{"compound": "RuIr5", "space_group": "Cmmm", "method": "r2SCAN", "magnetic moment per formula unit [μB]": 0.00}